{"formula": "4H-germanium", "sg": "#194", "case": "+1.2% biaxial strain in the (11-20) plane", "xc": "PET-MAD-S 1.6 (machine-learned potential)", "lowest optical phonon frequency at Γ (imaginary shown as negative) [cm-1]": 47.47}
{"formula": "Fe4Pt5", "sg": "I4/mmm", "xc": "r2SCAN meta-GGA", "absolute local spin moment on Fe including SOC [Bohr magnetons]": 3.32, "absolute local spin moment on Pt including SOC [Bohr magnetons]": 0.41, "total spin mag. moment incl. SO coupling [μB per formula unit]": 14.85}